Calculated properties

## BaAlSi [#187]
r²SCAN results
Al quadrupolar coupling constant C<sub>Q</sub> (absolute value): 1.70 MHz
highest-frequency Al NQR line: 0.511 MHz
V<sub>zz</sub>(Si): 0.05 ×10²¹ V/m²
electric field gradient asymmetry η at the silicon nucleus: 0.00

## Ni<sub>9</sub>Zn<sub>2</sub>Al [#123]
r²SCAN results
Al quadrupolar coupling constant C<sub>Q</sub> (absolute value): 0.631 MHz
highest-frequency Al NQR line: 0.189 MHz

## MnCu<sub>6</sub>Al [#187]
r²SCAN results
Al quadrupolar coupling constant C<sub>Q</sub> (absolute value): 0.557 MHz
highest-frequency Al NQR line: 0.152 MHz

## Cu2Sb-type MnAlGe [P4/nmm]
r²SCAN results
Al quadrupolar coupling constant C<sub>Q</sub> (absolute value): 8.49 MHz
highest-frequency Al NQR line: 2.55 MHz
V<sub>zz</sub>(Ge): -7.88 ×10²¹ V/m²
electric field gradient asymmetry η at the germanium nucleus: 0.00
Ge quadrupolar coupling constant C<sub>Q</sub> (absolute value): 37.4 MHz
highest-frequency Ge NQR line: 6.23 MHz

## ZnInGaS<sub>4</sub> [#82]
r²SCAN results
In quadrupolar coupling constant C<sub>Q</sub> (absolute value): 29.5 MHz
highest-frequency In NQR line: 4.91 MHz
V<sub>zz</sub>(Ga): 0.38 ×10²¹ V/m²
electric field gradient asymmetry η at the gallium nucleus: 0.00
Ga quadrupolar coupling constant C<sub>Q</sub> (absolute value): 1.56 MHz
highest-frequency Ga NQR line: 0.782 MHz

## CmAlH<sub>6</sub> [#166]
r²SCAN results
H quadrupolar coupling constant C<sub>Q</sub> (absolute value): 0.049 MHz
highest-frequency H NQR line: 0.045 MHz

## Mg<sub>2</sub>RuIrP<sub>2</sub> [#72]
r²SCAN results
Ru quadrupolar coupling constant C<sub>Q</sub> (absolute value): 25.9 MHz
highest-frequency Ru NQR line: 6.99 MHz
V<sub>zz</sub>(P): -5.83 ×10²¹ V/m²
electric field gradient asymmetry η at the phosphorus nucleus: 0.13

## Y<sub>3</sub>CoIn<sub>3</sub>Ge<sub>2</sub> [#189]
r²SCAN results
Ge quadrupolar coupling constant C<sub>Q</sub> (absolute value): 45.4 MHz
highest-frequency Ge NQR line: 7.56 MHz

## CaMg<sub>4</sub>Ga [#51]
r²SCAN results
Ga quadrupolar coupling constant C<sub>Q</sub> (absolute value): 18.4 MHz
highest-frequency Ga NQR line: 9.19 MHz

## MgPd6Bi [P4/mmm]
r²SCAN results
Bi quadrupolar coupling constant C<sub>Q</sub> (absolute value): 21.0 MHz
highest-frequency Bi NQR line: 3.51 MHz

## Hf<sub>2</sub>V<sub>3</sub>W [#166]
r²SCAN results
V quadrupolar coupling constant C<sub>Q</sub> (absolute value): 1.69 MHz
highest-frequency V NQR line: 0.359 MHz
V<sub>zz</sub>(W): 31.0 ×10²¹ V/m²
electric field gradient asymmetry η at the tungsten nucleus: 0.03

## Nb2IrGa [Pmmm]
r²SCAN results
Ga quadrupolar coupling constant C<sub>Q</sub> (absolute value): 25.5 MHz
highest-frequency Ga NQR line: 14.7 MHz

## Ca<sub>2</sub>MgAg<sub>3</sub>Zn<sub>4</sub> [#115]
r²SCAN results
Mg quadrupolar coupling constant C<sub>Q</sub> (absolute value): 1.71 MHz
highest-frequency Mg NQR line: 0.514 MHz

## HfPdAg [#12]
r²SCAN results
Pd quadrupolar coupling constant C<sub>Q</sub> (absolute value): 108 MHz
highest-frequency Pd NQR line: 32.3 MHz
V<sub>zz</sub>(Ag): -4.36 ×10²¹ V/m²
electric field gradient asymmetry η at the silver nucleus: 0.19

## Mn<sub>2</sub>Pd<sub>5</sub>Zn [#55]
r²SCAN results
Zn quadrupolar coupling constant C<sub>Q</sub> (absolute value): 6.40 MHz
highest-frequency Zn NQR line: 1.89 MHz

## Ba<sub>2</sub>Pt<sub>4</sub>CuSb<sub>3</sub> [#115]
r²SCAN results
Cu quadrupolar coupling constant C<sub>Q</sub> (absolute value): 11.3 MHz
highest-frequency Cu NQR line: 5.66 MHz

## TaCrMn [Imma]
r²SCAN results
Cr quadrupolar coupling constant C<sub>Q</sub> (absolute value): 4.63 MHz
highest-frequency Cr NQR line: 2.47 MHz
V<sub>zz</sub>(Mn): 1.91 ×10²¹ V/m²
electric field gradient asymmetry η at the manganese nucleus: 0.89
Mn quadrupolar coupling constant C<sub>Q</sub> (absolute value): 15.2 MHz
highest-frequency Mn NQR line: 4.11 MHz

## Ti<sub>5</sub>CrSb<sub>2</sub> [#140]
r²SCAN results
Sb quadrupolar coupling constant C<sub>Q</sub> (absolute value): 169 MHz
highest-frequency Sb NQR line: 44.9 MHz

## MnPd14Bi [P4/mmm]
r²SCAN results
Bi quadrupolar coupling constant C<sub>Q</sub> (absolute value): 57.3 MHz
highest-frequency Bi NQR line: 9.54 MHz

## CsNa<sub>2</sub>Cu<sub>3</sub>P<sub>2</sub> [#166]
r²SCAN results
Na quadrupolar coupling constant C<sub>Q</sub> (absolute value): 4.13 MHz
highest-frequency Na NQR line: 2.06 MHz
V<sub>zz</sub>(Cu): -8.74 ×10²¹ V/m²
electric field gradient asymmetry η at the copper nucleus: 0.13
Cu quadrupolar coupling constant C<sub>Q</sub> (absolute value): 46.5 MHz
highest-frequency Cu NQR line: 23.3 MHz

## Sr<sub>2</sub>Pd<sub>4</sub>In<sub>5</sub> [#69]
r²SCAN results
Pd quadrupolar coupling constant C<sub>Q</sub> (absolute value): 53.0 MHz
highest-frequency Pd NQR line: 15.9 MHz

## LaCoAs<sub>2</sub> [#129]
r²SCAN results
Co quadrupolar coupling constant C<sub>Q</sub> (absolute value): 27.9 MHz
highest-frequency Co NQR line: 5.88 MHz

## Mg<sub>2</sub>CoNi<sub>2</sub>Zn<sub>5</sub> [#127]
r²SCAN results
Co quadrupolar coupling constant C<sub>Q</sub> (absolute value): 33.9 MHz
highest-frequency Co NQR line: 7.22 MHz
V<sub>zz</sub>(Ni): -1.21 ×10²¹ V/m²
electric field gradient asymmetry η at the nickel nucleus: 0.69
Ni quadrupolar coupling constant C<sub>Q</sub> (absolute value): 4.73 MHz
highest-frequency Ni NQR line: 2.54 MHz

## Cs2RbMnH6 [I4/mmm]
r²SCAN results
Rb quadrupolar coupling constant C<sub>Q</sub> (absolute value): 7.74 MHz
highest-frequency Rb NQR line: 3.87 MHz
V<sub>zz</sub>(Mn): -0.54 ×10²¹ V/m²
electric field gradient asymmetry η at the manganese nucleus: 0.00
Mn quadrupolar coupling constant C<sub>Q</sub> (absolute value): 4.32 MHz
highest-frequency Mn NQR line: 1.30 MHz